Calculated properties

Crystal	Space group	Functional	Result
YPd4B	P6/mmm	PET-OMat-S (machine-learned potential)	unit cell volume (Z = 2) 194.2 Å³
ScZr6NbN8	No. 225	GGA-PBEsol	volume of the unit cell (Z = 4) 737.9 Å³
BaSnBr2F2	No. 99	r²SCAN	volume of the conventional unit cell (Z = 1) 141.1 Å³
Li3Cu4Al2	P-3m1	r²SCAN	unit cell volume (9 atoms) 114.4 Å³
HfAuF6	No. 225	PET-MAD-S 1.6 (machine-learned potential)	volume of the unit cell (Z = 4) 620.1 Å³; volume per atom 19.38 Å³
K5Sr2Sb3	I4/mmm	LDA	conventional cell volume (Z = 2) 767.2 Å³; volume per atom 38.36 Å³
ScRuZn2	No. 139	r²SCAN	volume of the conventional unit cell (8 atoms) 119.6 Å³
GeSi7C7Sn	No. 156	GFN1-xTB (tight binding)	unit cell volume (Z = 1) 201.7 Å³; volume per atom 12.61 Å³
In2GaAlN4	No. 8	PET-OMAD-S (machine-learned potential)	cell volume V 209.4 Å³; number of formula units Z 2
ZrTi2B6	No. 191	r²SCAN	conventional cell volume 82.44 Å³; number of formula units Z 1
Bi2S3	No. 12	r2SCAN+D4	cell volume V (20 atoms) 547.0 Å³
Lu4PbC2Sb	No. 194	r2SCAN+rVV10	conventional cell volume (Z = 2) 325.4 Å³
CuAg4Al	No. 6	GGA-PBE	volume of the unit cell (6 atoms) 98.64 Å³
MnRhZrO5	P21/c	r2SCAN+U	cell volume 697.0 Å³; number of formula units Z 8
BaPbF6	C2/m	r2SCAN+rVV10	volume of the conventional unit cell (64 atoms) 944.0 Å³; volume per atom 14.75 Å³
Ta3Co2Ga3	No. 189	r²SCAN	unit-cell volume (8 atoms) 119.1 Å³
Ni3Si2O5(OH)4	No. 157	r2SCAN+U	volume of the conventional unit cell (Z = 1) 177.1 Å³
Ti2VWC4	No. 10	r²SCAN	volume of the conventional unit cell 78.80 Å³; number of atoms in the cell 8
IrCo3Ag3Cu	No. 115	GGA-PBEsol	conventional cell volume (8 atoms) 107.1 Å³; volume per atom 13.38 Å³
Al2PAs	P3m1	GGA-PBE	conventional cell volume 88.65 Å³; number of formula units Z 1
ordered Sn0.75Si0.25O2	No. 148	GGA-PBE	volume of the conventional unit cell (hexagonal axes, 36 atoms) 373.6 Å³; volume per atom 10.38 Å³
V2CuAl	P3m1	r²SCAN	unit cell volume 53.52 Å³; number of formula units Z 1; volume per atom 13.38 Å³
ReSSe	R3m	rev-vdW-DF2	volume of the conventional unit cell (hexagonal axes) 168.2 Å³; number of formula units Z 3; volume per atom 18.69 Å³
Tl2MnCl4	No. 11	r2SCAN+rVV10	cell volume V (Z = 2) 399.0 Å³